DFT results

Compound & Space group & Functional & Result & measured \\
\hline
NbCoAl & P-62m & DFT-r2SCAN & Curie transition temperature 291 K; mean-field critical temperature 398 K; Weiss temperature 307 K; magnon band width 475 meV & - \\
Ti2TaCo3 & Imma & DFT-r2SCAN & Curie transition temperature 503 K; mean-field critical temperature 614 K; Weiss temperature 610 K; magnon band width 417 meV & - \\
K2LiTiBr6 & P2_1/c & r²SCAN+U+rVV10 & Curie transition temperature 2.4 K; mean-field critical temperature 3.1 K; Weiss temperature 3.1 K; magnon band width 2.6 meV; spin-wave stiffness constant D 14 meV Å²; micromagnetic exchange stiffness 0.02 pJ/m & - \\
Zr2MnAg & P4/mmm & DFT-r2SCAN & Curie transition temperature 1050 K; mean-field critical temperature 1500 K; Weiss temperature 1500 K; magnon band width 489 meV & - \\
CoTcF6 & R-3 & r²SCAN+U & Curie transition temperature 76 K; mean-field critical temperature 106 K; Weiss temperature -108 K; magnon band width 18 meV & - \\
TaWO6 & Fm-3m & DFT-r2SCAN & Curie transition temperature 154 K; mean-field critical temperature 219 K; Weiss temperature 219 K; magnon band width 1160 meV & - \\
Na3Sr(BO3)2 & P-3m1 & DFT-r2SCAN & Curie transition temperature 44 K & - \\
ZnMnCr4S8 & F-43m & DFT-r2SCAN & Curie transition temperature 59 K; mean-field critical temperature 138 K; Weiss temperature 55 K; magnon band width 43 meV; spin-wave stiffness constant D 44 meV Å²; micromagnetic exchange stiffness 0.48 pJ/m & - \\
Sr2MnPdO6 & R-3 & r²SCAN+U & Curie transition temperature 98 K; mean-field critical temperature 116 K; Weiss temperature 116 K; magnon band width 36 meV; spin-wave stiffness constant D 178 meV Å²; micromagnetic exchange stiffness 1.8 pJ/m & - \\
Sr2MgReO6 & C2/m & DFT-r2SCAN & Curie transition temperature 277 K; mean-field critical temperature 365 K; Weiss temperature 365 K; magnon band width 269 meV & Sr2MgReO6 (double perovskite, I4/m): Curie-Weiss temperature -426 K \\
CuNi5S8 & F-43m & DFT-r2SCAN & Curie transition temperature 249 K; mean-field critical temperature 310 K; magnon band width 386 meV & - \\
Ni4AuIn & F-43m & DFT-r2SCAN & Curie transition temperature 141 K; mean-field critical temperature 216 K; Weiss temperature 216 K; magnon band width 483 meV & - \\
MgCr2SnSe6 & R3 & DFT-r2SCAN & Curie transition temperature 101 K; mean-field critical temperature 145 K; Weiss temperature 144 K; magnon band width 52 meV; spin-wave stiffness constant D 87 meV Å²; micromagnetic exchange stiffness 0.94 pJ/m & - \\
Cs2CrS3 & Cmce & r²SCAN+rVV10 & Curie transition temperature 10 K; mean-field critical temperature 20 K; Weiss temperature 20 K; magnon band width 10 meV; spin-wave stiffness constant D 17 meV Å²; micromagnetic exchange stiffness 0.07 pJ/m & - \\
Li4MnPtO6 & C2 & r²SCAN+U & Curie transition temperature 5.3 K; mean-field critical temperature 8.1 K; Weiss temperature 8.1 K; magnon band width 2.5 meV; spin-wave stiffness constant D 3.3 meV Å²; micromagnetic exchange stiffness 0.04 pJ/m & - \\
V2Ir3Pt3 & P-6m2 & DFT-r2SCAN & Curie transition temperature 132 K; mean-field critical temperature 202 K; Weiss temperature 202 K; magnon band width 255 meV & - \\
ZnVTeO6 & C2/c & DFT-r2SCAN & Curie transition temperature 27 K; mean-field critical temperature 44 K; Weiss temperature 44 K; magnon band width 44 meV; spin-wave stiffness constant D 55 meV Å²; micromagnetic exchange stiffness 0.22 pJ/m & - \\
K3Cd2PtO6 & C2/m & DFT-r2SCAN & Curie transition temperature 134 K; mean-field critical temperature 211 K; Weiss temperature 211 K; magnon band width 175 meV & - \\
CaLa2RuO6 & P2_1/c & DFT-r2SCAN & Curie transition temperature 30 K; mean-field critical temperature 40 K; Weiss temperature 40 K; magnon band width 15 meV; spin-wave stiffness constant D 51 meV Å²; micromagnetic exchange stiffness 0.30 pJ/m & - \\
Rb2VIBr5 & Imm2 & r²SCAN+U+rVV10 & Curie transition temperature 2.7 K; mean-field critical temperature 3.5 K; Weiss temperature 3.5 K; magnon band width 3.7 meV; spin-wave stiffness constant D 16 meV Å²; micromagnetic exchange stiffness 0.02 pJ/m & - \\
FeOs2O8 & P-3 & DFT-r2SCAN & Curie transition temperature 603 K; mean-field critical temperature 983 K; Weiss temperature 983 K; magnon band width 368 meV & - \\
ZnMn3O7 & R-3 & r²SCAN+U & Curie transition temperature 45 K; mean-field critical temperature 108 K; Weiss temperature 108 K; magnon band width 31 meV; spin-wave stiffness constant D 10 meV Å²; micromagnetic exchange stiffness 0.32 pJ/m & - \\
Nb2VCo9 & P4/mmm & DFT-r2SCAN & Curie transition temperature 590 K; mean-field critical temperature 894 K; Weiss temperature -519 K; magnon band width 823 meV & - \\
ScTiFe2 & P4/mmm & DFT-r2SCAN & Curie transition temperature 1190 K; mean-field critical temperature 1630 K; Weiss temperature 1630 K & - \\